Simulation summary

DFT-r2SCAN predicts that a random alloy of Ti0.75V0.25Au4 (I4/m) has a mean nearest-neighbor Ti–Au bond distance of 2.87 Å and a mean nearest-neighbor V–Au bond distance of 2.88 Å.

DFT-r2SCAN predicts that a random solid solution of Zn₀.₉₃₈Cr₀.₀₆₂O (P6₃mc, no. 186) has a mean nearest-neighbor Zn–O bond distance of 1.98 Å and a mean nearest-neighbor Cr–O bond distance of 1.97 Å.

DFT-r2SCAN gives a random solid solution of Ru₀.₂₃₃Fe₀.₇₆₇Si (Pm3̄m, no. 221) a mean nearest-neighbor Ru–Si bond distance of 2.46 Å and a mean nearest-neighbor Fe–Si bond distance of 2.39 Å.

r2SCAN+rVV10 predicts that a random alloy of CuAlTe0.75S1.25 (I-42d) has a mean nearest-neighbor Cu–Te bond distance of 2.55 Å, a mean nearest-neighbor Cu–S bond distance of 2.33 Å, a mean nearest-neighbor Al–Te bond distance of 2.58 Å and a mean nearest-neighbor Al–S bond distance of 2.29 Å.

r2SCAN+rVV10 predicts that a random solid solution of Pb₀.₉₃₃Ag₀.₀₆₇Se (Fm3̄m, no. 225) has a mean nearest-neighbor Pb–Se bond distance of 3.05 Å and a mean nearest-neighbor Ag–Se bond distance of 2.95 Å.

DFT-r2SCAN gives a random solid solution of Ag₁.₅Cu₀.₅ZnSiS₄ (Pc, no. 7) a mean nearest-neighbor Ag–S bond distance of 2.54 Å and a mean nearest-neighbor Cu–S bond distance of 2.34 Å.

DFT-r2SCAN gives a random solid solution of Ge₀.₁₁₁Sn₀.₈₈₉ (Fd3̄m, no. 227) a ⟨d_NN(Ge–Ge)⟩ of 2.55 Å, a mean nearest-neighbor Ge–Sn bond distance of 2.69 Å and a ⟨d_NN(Sn–Sn)⟩ of 2.83 Å.

DFT-r2SCAN gives a random alloy of CuIn0.25B0.75Se2 (I-42d) a mean nearest-neighbor In–Se bond distance of 2.55 Å and a mean nearest-neighbor B–Se bond distance of 2.11 Å.

r2SCAN+rVV10 gives a random solid solution of CdSe₀.₂₅₇S₀.₇₄₃ (F4̄3m, no. 216) a mean nearest-neighbor Cd–Se bond distance of 2.63 Å and a mean nearest-neighbor Cd–S bond distance of 2.54 Å.